{"compound": "Ac₃Ba", "space_group": "Pm-3m", "method": "PBE", "unit cell volume (4 atoms) [Å³]": 190.8}
{"compound": "MnCo2Sn", "space_group": "Fm-3m", "method": "LDA", "unit cell volume (16 atoms) [Å³]": 198.8}
{"compound": "YPb3", "space_group": "Pm-3m", "method": "MACE-MPA-0 (machine-learned potential)", "unit cell volume (Z = 1) [Å³]": 116.5, "volume per atom [Å³]": 29.14}
{"compound": "BiYSe", "space_group": "P4/nmm", "method": "rev-vdW-DF2", "unit cell volume [Å³]": 161.0, "number of formula units Z": 2}
{"compound": "TiSHI", "space_group": "R3m", "method": "rVV10", "unit cell volume (hexagonal axes) [Å³]": 215.6, "number of formula units Z": 3, "volume per atom [Å³]": 17.97}
{"compound": "H₂AlCl₅", "space_group": "P1", "method": "HSE06+D3", "unit cell volume (Z = 1) [Å³]": 205.1}
{"compound": "CuCe₂TlS₄", "space_group": "Cmcm", "method": "r²SCAN", "unit cell volume [Å³]": 811.5, "number of formula units Z": 4}
{"compound": "cubic SrTiO3", "space_group": "Pm-3m", "method": "RPBE", "unit cell volume [Å³]": 62.90, "number of formula units Z": 1, "volume per atom [Å³]": 12.58}
{"compound": "indium monosulfide", "space_group": "Fm-3m", "method": "r²SCAN", "unit cell volume (Z = 4) [Å³]": 178.7}
{"compound": "Pd₃Mn₂", "space_group": "I4/mmm", "method": "r²SCAN", "unit cell volume [Å³]": 148.0, "number of formula units Z": 2, "volume per atom [Å³]": 14.80}
{"compound": "marcasite-type RuP2", "space_group": "Pnnm", "method": "PBE", "unit cell volume [Å³]": 88.26, "number of formula units Z": 2, "volume per atom [Å³]": 14.71}
{"compound": "YCe₃Rb₃S₈", "space_group": "R-3m", "method": "r²SCAN+rVV10", "unit cell volume (hexagonal axes, 45 atoms) [Å³]": 1360}
{"compound": "BaPb₂BN₃", "space_group": "P4/mmm", "method": "r²SCAN", "unit cell volume [Å³]": 133.8, "number of atoms in the cell": 7, "volume per atom [Å³]": 19.11}
{"compound": "MnMgCaO₄", "space_group": "Fmm2", "method": "SevenNet-0 (machine-learned potential)", "unit cell volume (Z = 4) [Å³]": 318.4}
{"compound": "Li2YIn", "space_group": "Fm-3m", "method": "r²SCAN", "unit cell volume (Z = 4) [Å³]": 320.2}
{"compound": "AlGaInSb₃", "space_group": "P3m1", "method": "PET-MAD-S 1.6 (machine-learned potential)", "unit cell volume [Å³]": 186.6, "number of formula units Z": 1}
{"compound": "In₅PAs₂Sb₂", "space_group": "Imm2", "method": "PBE", "unit cell volume [Å³]": 630.4, "number of formula units Z": 2, "volume per atom [Å³]": 31.52}
{"compound": "NbTaCN", "space_group": "P3m1", "method": "PET-MAD-S 1.6 (machine-learned potential)", "unit cell volume (4 atoms) [Å³]": 54.46}
{"compound": "AlIn₃As₄", "space_group": "Amm2", "method": "r²SCAN", "unit cell volume [Å³]": 431.5, "number of formula units Z": 2}
{"compound": "SnCSi₆", "space_group": "R3m", "method": "GFN1-xTB (tight binding)", "unit cell volume (hexagonal axes) [Å³]": 474.3, "number of formula units Z": 3, "volume per atom [Å³]": 19.76}
{"compound": "WTi₃", "space_group": "Pm-3n", "method": "PET-MAD-S 1.6 (machine-learned potential)", "unit cell volume (Z = 2) [Å³]": 133.9}
{"compound": "W₃TiS₆Se₂", "space_group": "R-3m", "method": "AM05", "unit cell volume (hexagonal axes) [Å³]": 641.8, "number of formula units Z": 3}
{"compound": "Mg₂Na₄CS₂", "space_group": "P4/mmm", "method": "r²SCAN", "unit cell volume (Z = 1) [Å³]": 183.0, "volume per atom [Å³]": 20.34}
{"compound": "chalcopyrite silver indium telluride", "method": "HSEsol", "unit cell volume (Z = 4) [Å³]": 525.1}
{"compound": "SrCa₃V₄P₈O₃₂", "space_group": "C2/m", "method": "r²SCAN+U", "unit cell volume (96 atoms) [Å³]": 1164}
{"compound": "Ru₄B", "space_group": "Pbcm", "method": "r²SCAN", "unit cell volume [Å³]": 243.2, "number of atoms in the cell": 20, "volume per atom [Å³]": 12.16}
{"compound": "BaSbO₃", "space_group": "R-3", "method": "r²SCAN", "unit cell volume (hexagonal axes) [Å³]": 457.8, "number of atoms in the cell": 30, "volume per atom [Å³]": 15.26}
{"compound": "FeCaAs₂", "space_group": "P-1", "method": "r²SCAN", "unit cell volume (16 atoms) [Å³]": 321.9}
{"compound": "ytterbium phosphate", "space_group": "I4₁/amd", "method": "B3LYP", "unit cell volume [Å³]": 285.6, "number of formula units Z": 4, "volume per atom [Å³]": 11.90}
{"compound": "NaSr2LaSe4", "space_group": "P2/m", "method": "HISS", "unit cell volume [Å³]": 235.4, "number of formula units Z": 1}
{"compound": "Sn₂InK", "space_group": "P2₁2₁2₁", "method": "r²SCAN", "unit cell volume (Z = 4) [Å³]": 513.1, "volume per atom [Å³]": 32.07}
{"compound": "GaInN₂", "space_group": "R-3m", "method": "PET-MAD-S 1.6 (machine-learned potential)", "unit cell volume (hexagonal axes, 12 atoms) [Å³]": 131.8}